Simulation summary

compound, space group, case, functional, remark, result, observed
Na6MnS4, P63mc, -, r2SCAN meta-GGA, -, energy above the hull (EAH) 0.0 meV/atom; cohesive energy of the solid 3.23 eV atom⁻¹; mass density 2.22 g/cm3, -
CdSn3O4, No. 38, in the Sn3ZnO4 lattice, rVV10, -, density of states within about 0.2 eV of the Fermi energy 0.049 states/eV per atom, -
RbLiZnO2, I-4m2, -, r2SCAN meta-GGA, -, electron density-of-states effective mass 0.35 m_e; Nc at 300 K 5.2e+18 cm^-3; spacing of the two lowest CBs 2.97 eV; effective mass of holes 3.4 m_e; mh* (DOS) 7.1 m_e; Nv at 300 K 4.8e+20 cm^-3, -
Ag3BrCl2, No. 9, -, r²SCAN+rVV10, -, electron density-of-states effective mass 0.28 m_e; Nc at 300 K 3.7e+18 cm^-3; spacing of the two lowest CBs 2.02 eV; effective mass of holes 2.7 m_e; mh* (DOS) 6.5 m_e; Nv at 300 K 4.1e+20 cm^-3, -
GaIn5S8, No. 82, -, HSE06 hybrid DFT, -, density of states within about 0.4 eV of the Fermi energy 0.220 states/eV per atom, -
CuYO3, No. 57, -, r²SCANh, doubtful: the result may have an error that comes from the set-up or the analysis, strong-absorption edge at α = 10 × 10⁴ cm⁻¹ 2.562 eV; R(589 nm) 23.64 %; refractive index at 589 nm 2.892; refractive index at 193 nm 1.645; absorption index k at 193 nm 0.510, -
Cu2As, No. 225, -, GGA-PBEsol, doubtful: two programs disagree under PBEsol, coefficient of linear expansion at 300 K averaged over the three principal axes 15.89 10⁻⁶/K; thermodynamic Grüneisen parameter γth at 300 K 2.030, -
Al7Au3Sm, No. 167, -, r2SCAN meta-GGA, -, shear modulus G 71.4 GPa; Young modulus 177 GPa; Poisson ratio (ν) 0.24; mass density 7.78 g/cm3; bulk modulus 112 GPa; elastic anisotropy index Aᵁ 0.22, -
YSc5N6, C2/m, "(111) surface, ending in YScN2 over Sc2N2 and, on the other side, ending in Sc2N2 over Sc2N2", r2SCAN meta-GGA, -, averaged surface energy E_surf 1.92 J/m2; mean surface stress (fxx + fyy)/2 (tension positive) 0.8 N/m, -
Ag3BiCd2O6, C2/m, Bi vacancy, HSE06 hybrid DFT, -, ε(+1/0) − Ev 0.06 eV; Ec − ε(+1/0) 0.70 eV, -
fergusonite NbLuO4, No. 15, Ni(Nb) defect, r²SCAN with HSE06 band edges, further charges may be stable, Ec − ε(+3/+2) 5.14 eV; ε(+2/0) − Ev 1.32 eV; Ec − ε(+2/0) 3.91 eV; ε(0/−1) − Ev 1.40 eV; Ec − ε(0/−1) 3.83 eV, -
WMoCr, P3m1, "neutral Cr vacancy (next to 3 Cr, 5 Mo and 6 W), 36-atom cell, from the pure elements", HSE06 hybrid DFT, doubtful: it includes the strain energy of another functional's geometry, formation energy E_f 2.55 eV, -
"Pm-3n Mo3Ga(100)/I4/mcm Ta5Ge3(110) stack, fit 2", -, -, r²SCAN+rVV10, -, work of separation per unit area 4.73 J/m2; closest atomic contact across the interface 2.52 Å; contact potential difference V_CPD 0.0660 eV, -
ThCuTlSe3, No. 63, "Cu(Th) defect, under the most favorable growth conditions for the defect", r²SCAN+rVV10 with HSE06 band edges, further charges may be stable, defect formation energy with EF halfway between the VBM and CBM 0.58 eV, -
SnMgTe2, No. 156, -, SCAN, -, heat of formation -0.55 eV atom⁻¹, -
GeP2S6, No. 146, at a temperature of 300 K, r²SCAN+rVV10, -, κ_lat 6.3 W/mK; phonon thermal conductivity of the isotopically pure crystal 6.3 W/mK; lattice thermal conductivity at a grain size of 100 nm 3.5 W/mK; lattice thermal diffusivity (D_lat) 3.8 mm²/s; isochoric volumetric heat capacity 1.65 MJ/(m³ K); anharmonic phonon linewidth as a percentage of phonon frequency (weighted by heat capacity) 1.6, -
Al2Ca2SrGe2, No. 71, -, r2SCAN meta-GGA, -, electronic DOS at the Fermi energy 0.25 per eV per atom, -
Cu3N, Pm-3m, -, AM05, -, a-axis length 3.770 Å, "a = 3.814 Å (anti-ReO3 type, 130 K)"
PuTlCl6, No. 148, -, r²SCAN+rVV10, -, Pu atomic magnetic moment μ(Pu) 3.20 Bohr magnetons; Cl atomic magnetic moment μ(Cl) -0.06 Bohr magnetons, -
MgYNO, Pmc21, -, BEEF-vdW, without LO-TO splitting, highest optical phonon frequency at Γ 521 cm⁻¹, -
CdFrCl3, No. 221, -, r²SCAN+rVV10, -, cell volume per atom 28.8 Å3/atom, -
IrAg2CsCl8, No. 2, -, r²SCAN+rVV10, -, heat of formation -0.95 eV atom⁻¹, -
cotunnite HfO2, No. 62, "Re(Hf) defect, substituted fraction x = 1/8", HSE06 hybrid DFT, -, a-axis length 5.638 Å; b lattice parameter 3.307 Å; lattice parameter c 6.435 Å; average distance from the dopant site to its 9 nearest neighbors 2.343 Å; lattice volume change on a per-atom basis 1.015 %, -
V2PdSi2, P4/mbm, -2.25% biaxial strain in the (001) plane, vdW-DF-cx, -, density of states within about 0.2 eV of the Fermi energy 0.844 states/eV per atom, -
NiY2Te, No. 160, -, r²SCAN+rVV10, -, Y 4d projected DOS at the Fermi level (states/eV per Y atom) 0.41; Ni 3d projected DOS at the Fermi level (states/eV per Ni atom) 0.17; Te 5s projected DOS at the Fermi level (states/eV per Te atom) 0.006; Te 5p projected DOS at the Fermi level (states/eV per Te atom) 0.063, -
ZnHgLi2F8, No. 12, -, r2SCAN meta-GGA, -, transport spin polarisation -4 %, -
GaKSSe, No. 160, in the TlGaSSe lattice, HISS, -, theoretical band gap Eg 0.00 eV, -
PrAsSe, P4/nmm, -, r2SCAN meta-GGA, -, Pr 5d projected DOS at the Fermi level (states/eV per Pr atom) 0.038; As 4s projected DOS at the Fermi level (states/eV per As atom) 0.007; As 4p projected DOS at the Fermi level (states/eV per As atom) 0.14; Se 4p projected DOS at the Fermi level (states/eV per Se atom) 0.23, -
L10 PdNi, -, -, GGA-PBEsol, -, mass density 10.88 g/cm3; average distance from each atom to its closest neighbor 2.589 Å; a-axis length 2.663 Å; lattice parameter c 3.555 Å; average nearest-neighbor distance at the 12-coordinate Ni site 2.614 Å, -
BiMn7O12, C2/m, -, r²SCAN+U, -, mass density 6.24 g/cm3, -
suredaite (SnPbS3), -, -, r²SCAN+rVV10, -, heat of formation -0.60 eV atom⁻¹, -
GaZn8Au4, No. 25, -, r2SCAN meta-GGA, -, Vzz(Ga) 3.76 ×10²¹ V/m²; ηQ(Ga) 0.31; magnitude of the Ga quadrupole coupling constant 15.5 MHz; highest zero-field quadrupole resonance frequency of the Ga nuclei 7.89 MHz, -